DFT results

DFT-r2SCAN run on LuCo(BO3)2 [R-3, no. 148] finished: high-frequency dielectric constant ε∞ (r2SCAN) = 4.46